First-principles data

Formula  Space group  System  Method  Volume [Å³ per atom]
CoPd5Cu6  Immm  -  DFT-r2SCAN  13.0
HfNbCSb  P6₃mc  -  r2SCAN+rVV10  16.6
VPbO₂  R3̄m  -1% uniaxial strain along [11-20]  DFT-r2SCAN  14.6
W₃S₂Se₂Te₂  P3m1  -3% biaxial strain in the (0001) plane  rev-vdW-DF2  20.8
B₆As₅Sb  Pm  -3% biaxial strain in the (100) plane  GFN1-xTB (tight binding)  13.0
Bi₂MnS₄  Fd3̄m  -  r2SCAN+rVV10  25.3
CaAl₄Si₂O₁₁  Cc  -  DFT-r2SCAN  9.0
Re₉Al₈Si₁₀  I4mm  -  DFT-r2SCAN  13.4
In₂Al₃As₃P₂  R3m  +0.5% biaxial strain in the (0001) plane  DFT-PBEsol  24.0
AgCu₄CoSn₂  Pmm2  -  DFT-PBEsol  14.3
Rh₄NiZn  C2/m  -  r2SCAN+rVV10  13.0
Li₂MgGeS₄  I4̄  -  r2SCAN+SOC  20.9